First-principles data

* IrAsTe (space group P213): DFT (r2SCAN) vibrational free energy (50 K) 33 meV/atom, vibrational free energy (100 K) 30 meV/atom, vibrational free energy (200 K) 13 meV/atom, vibrational free energy (298 K) -14 meV/atom, vibrational free energy (600 K) -141 meV/atom, vibrational free energy (1000 K) -368 meV/atom
* rock-salt strontium sulfide: r²SCAN+rVV10 vibrational free energy (50 K) 30 meV/atom, vibrational free energy (100 K) 26 meV/atom, vibrational free energy (200 K) 8 meV/atom, vibrational free energy (298 K) -22 meV/atom, vibrational free energy (600 K) -156 meV/atom, vibrational free energy (1000 K) -393 meV/atom
* Ba3SrBiO6 (space group R-3): DFT (r2SCAN) vibrational free energy (50 K) 39 meV/atom, vibrational free energy (100 K) 35 meV/atom, vibrational free energy (200 K) 17 meV/atom, vibrational free energy (298 K) -10 meV/atom, vibrational free energy (600 K) -136 meV/atom, vibrational free energy (1000 K) -362 meV/atom
* CaGeF$_6$ (space group R-3, #148): DFT (r2SCAN) vibrational free energy (50 K) 57 meV/atom, vibrational free energy (100 K) 54 meV/atom, vibrational free energy (200 K) 42 meV/atom, vibrational free energy (298 K) 21 meV/atom, vibrational free energy (600 K) -79 meV/atom, vibrational free energy (1000 K) -269 meV/atom
* Li(NH3)B3H8 (space group Cc): r²SCAN+rVV10 vibrational free energy (50 K) 216 meV/atom, vibrational free energy (100 K) 215 meV/atom, vibrational free energy (200 K) 209 meV/atom, vibrational free energy (298 K) 199 meV/atom, vibrational free energy (600 K) 151 meV/atom, vibrational free energy (1000 K) 51 meV/atom
* Bi12VO20 (space group I23): r²SCAN+U vibrational free energy (50 K) 48 meV/atom, vibrational free energy (100 K) 44 meV/atom, vibrational free energy (200 K) 27 meV/atom, vibrational free energy (298 K) 1 meV/atom, vibrational free energy (600 K) -117 meV/atom, vibrational free energy (1000 K) -331 meV/atom
* Ba$_2$Bi$_2$O$_2$Te$_3$ (space group C2/m, #12): r²SCAN+rVV10 vibrational free energy (50 K) 25 meV/atom, vibrational free energy (100 K) 18 meV/atom, vibrational free energy (200 K) -10 meV/atom, vibrational free energy (298 K) -49 meV/atom, vibrational free energy (600 K) -210 meV/atom, vibrational free energy (1000 K) -483 meV/atom
* Cu$_2$ScAlO$_4$ (space group P-3m1, #164): DFT (r2SCAN) vibrational free energy (50 K) 68 meV/atom, vibrational free energy (100 K) 66 meV/atom, vibrational free energy (200 K) 56 meV/atom, vibrational free energy (298 K) 40 meV/atom, vibrational free energy (600 K) -47 meV/atom, vibrational free energy (1000 K) -217 meV/atom
* chromium(III) sulfate (Cr$_2$(SO$_4$)$_3$) (space group R-3, #148): r²SCAN+U vibrational free energy (50 K) 99 meV/atom, vibrational free energy (100 K) 98 meV/atom, vibrational free energy (200 K) 91 meV/atom, vibrational free energy (298 K) 79 meV/atom, vibrational free energy (600 K) 10 meV/atom, vibrational free energy (1000 K) -131 meV/atom
* KTlO$_2$ (space group R-3m, #166): DFT (r2SCAN) vibrational free energy (50 K) 42 meV/atom, vibrational free energy (100 K) 39 meV/atom, vibrational free energy (200 K) 23 meV/atom, vibrational free energy (298 K) -1 meV/atom, vibrational free energy (600 K) -119 meV/atom, vibrational free energy (1000 K) -333 meV/atom
* NaSr$_4$B$_3$N$_6$ (space group Im-3m, #229): DFT (r2SCAN) vibrational free energy (50 K) 79 meV/atom, vibrational free energy (100 K) 77 meV/atom, vibrational free energy (200 K) 66 meV/atom, vibrational free energy (298 K) 46 meV/atom, vibrational free energy (600 K) -47 meV/atom, vibrational free energy (1000 K) -225 meV/atom
* NiGa$_2$CrO$_6$ (space group C2/c, #15): r²SCAN+U vibrational free energy (50 K) 72 meV/atom, vibrational free energy (100 K) 71 meV/atom, vibrational free energy (200 K) 64 meV/atom, vibrational free energy (298 K) 50 meV/atom, vibrational free energy (600 K) -27 meV/atom, vibrational free energy (1000 K) -184 meV/atom
* Ba$_3$Lu$_4$O$_9$ (space group R32, #155): DFT (r2SCAN) vibrational free energy (50 K) 47 meV/atom, vibrational free energy (100 K) 43 meV/atom, vibrational free energy (200 K) 27 meV/atom, vibrational free energy (298 K) 2 meV/atom, vibrational free energy (600 K) -115 meV/atom, vibrational free energy (1000 K) -327 meV/atom
* Ba3Nb2O2(PO4)4 (space group P-1): DFT (r2SCAN) vibrational free energy (50 K) 83 meV/atom, vibrational free energy (100 K) 81 meV/atom, vibrational free energy (200 K) 70 meV/atom, vibrational free energy (298 K) 52 meV/atom, vibrational free energy (600 K) -35 meV/atom, vibrational free energy (1000 K) -202 meV/atom
* CrP$_2$Se$_6$ (space group R3, #146): r²SCAN+rVV10 vibrational free energy (50 K) 34 meV/atom, vibrational free energy (100 K) 29 meV/atom, vibrational free energy (200 K) 9 meV/atom, vibrational free energy (298 K) -22 meV/atom, vibrational free energy (600 K) -159 meV/atom, vibrational free energy (1000 K) -399 meV/atom
* ordered ZnTe$_{0.2}$Se$_{0.8}$ (space group R3m, #160): DFT (r2SCAN) vibrational free energy (50 K) 26 meV/atom, vibrational free energy (100 K) 21 meV/atom, vibrational free energy (200 K) -1 meV/atom, vibrational free energy (298 K) -35 meV/atom, vibrational free energy (600 K) -181 meV/atom, vibrational free energy (1000 K) -435 meV/atom
* Heusler ScNi2Sn (space group Fm-3m): DFT (r2SCAN) vibrational free energy (50 K) 28 meV/atom, vibrational free energy (100 K) 24 meV/atom, vibrational free energy (200 K) 4 meV/atom, vibrational free energy (298 K) -27 meV/atom, vibrational free energy (600 K) -166 meV/atom, vibrational free energy (1000 K) -410 meV/atom
* Ba$_3$FeSbO$_7$ (space group I4mm, #107): r²SCAN+U vibrational free energy (50 K) 52 meV/atom, vibrational free energy (100 K) 50 meV/atom, vibrational free energy (200 K) 38 meV/atom, vibrational free energy (298 K) 17 meV/atom, vibrational free energy (600 K) -87 meV/atom, vibrational free energy (1000 K) -281 meV/atom
* ZrTiS4 (space group P2/m): r²SCAN+rVV10 vibrational free energy (50 K) 41 meV/atom, vibrational free energy (100 K) 38 meV/atom, vibrational free energy (200 K) 24 meV/atom, vibrational free energy (298 K) 0.0 meV/atom, vibrational free energy (600 K) -114 meV/atom, vibrational free energy (1000 K) -325 meV/atom
* BaGeTeO$_6$ (space group P-6c2, #188): DFT (r2SCAN) vibrational free energy (50 K) 72 meV/atom, vibrational free energy (100 K) 70 meV/atom, vibrational free energy (200 K) 61 meV/atom, vibrational free energy (298 K) 44 meV/atom, vibrational free energy (600 K) -40 meV/atom, vibrational free energy (1000 K) -206 meV/atom
* MgCu4Sn (space group F-43m): DFT (r2SCAN) vibrational free energy (50 K) 29 meV/atom, vibrational free energy (100 K) 25 meV/atom, vibrational free energy (200 K) 5 meV/atom, vibrational free energy (298 K) -27 meV/atom, vibrational free energy (600 K) -165 meV/atom, vibrational free energy (1000 K) -409 meV/atom
* LiClO$_4$·3H$_2$O (space group P6$_3$mc, #186): r²SCAN+rVV10 vibrational free energy (50 K) 176 meV/atom, vibrational free energy (100 K) 174 meV/atom, vibrational free energy (200 K) 167 meV/atom, vibrational free energy (298 K) 154 meV/atom, vibrational free energy (600 K) 88 meV/atom, vibrational free energy (1000 K) -43 meV/atom
* Zn$_2$MnO$_4$ (space group P4$_3$22, #95): r²SCAN+U vibrational free energy (50 K) 68 meV/atom, vibrational free energy (100 K) 67 meV/atom, vibrational free energy (200 K) 59 meV/atom, vibrational free energy (298 K) 44 meV/atom, vibrational free energy (600 K) -38 meV/atom, vibrational free energy (1000 K) -201 meV/atom
* δ-cesium lead iodide (space group Pnma, #62): r²SCAN+rVV10 vibrational free energy (50 K) 8 meV/atom, vibrational free energy (100 K) -5 meV/atom, vibrational free energy (200 K) -47 meV/atom, vibrational free energy (298 K) -102 meV/atom, vibrational free energy (600 K) -313 meV/atom, vibrational free energy (1000 K) -654 meV/atom
* potassium tetrathiomolybdate (K$_2$MoS$_4$) (space group Pnma, #62): r²SCAN+rVV10 vibrational free energy (50 K) 33 meV/atom, vibrational free energy (100 K) 28 meV/atom, vibrational free energy (200 K) 5 meV/atom, vibrational free energy (298 K) -28 meV/atom, vibrational free energy (600 K) -171 meV/atom, vibrational free energy (1000 K) -419 meV/atom
* half-Heusler HoNiBi: DFT (r2SCAN) vibrational free energy (50 K) 22 meV/atom, vibrational free energy (100 K) 17 meV/atom, vibrational free energy (200 K) -8 meV/atom, vibrational free energy (298 K) -44 meV/atom, vibrational free energy (600 K) -198 meV/atom, vibrational free energy (1000 K) -463 meV/atom
* Mn$_5$Co (space group Cmmm, #65): DFT (r2SCAN) vibrational free energy (50 K) 33 meV/atom, vibrational free energy (100 K) 30 meV/atom, vibrational free energy (200 K) 13 meV/atom, vibrational free energy (298 K) -14 meV/atom, vibrational free energy (600 K) -140 meV/atom, vibrational free energy (1000 K) -367 meV/atom
* BaLa$_2$Se$_4$ (space group Cmcm, #63): r²SCAN+rVV10 vibrational free energy (50 K) 19 meV/atom, vibrational free energy (100 K) 13 meV/atom, vibrational free energy (200 K) -15 meV/atom, vibrational free energy (298 K) -55 meV/atom, vibrational free energy (600 K) -220 meV/atom, vibrational free energy (1000 K) -500 meV/atom
* dicesium trisulfide (Cs$_2$S$_3$) (space group Cmc2$_1$, #36): r²SCAN+rVV10 vibrational free energy (50 K) 25 meV/atom, vibrational free energy (100 K) 17 meV/atom, vibrational free energy (200 K) -11 meV/atom, vibrational free energy (298 K) -51 meV/atom, vibrational free energy (600 K) -216 meV/atom, vibrational free energy (1000 K) -493 meV/atom
* germanium phosphide (GeP) (space group R3m, #160): r²SCAN+rVV10 vibrational free energy (50 K) 44 meV/atom, vibrational free energy (100 K) 41 meV/atom, vibrational free energy (200 K) 27 meV/atom, vibrational free energy (298 K) 3 meV/atom, vibrational free energy (600 K) -111 meV/atom, vibrational free energy (1000 K) -320 meV/atom
* Sr$_5$Cr$_3$O$_{12}$F (space group P2$_1$, #4): r²SCAN+U vibrational free energy (50 K) 61 meV/atom, vibrational free energy (100 K) 58 meV/atom, vibrational free energy (200 K) 45 meV/atom, vibrational free energy (298 K) 24 meV/atom, vibrational free energy (600 K) -79 meV/atom, vibrational free energy (1000 K) -270 meV/atom
* Na$_2$Cu$_2$TeO$_6$ (space group C2/m, #12): DFT (r2SCAN) vibrational free energy (50 K) 63 meV/atom, vibrational free energy (100 K) 61 meV/atom, vibrational free energy (200 K) 52 meV/atom, vibrational free energy (298 K) 35 meV/atom, vibrational free energy (600 K) -54 meV/atom, vibrational free energy (1000 K) -227 meV/atom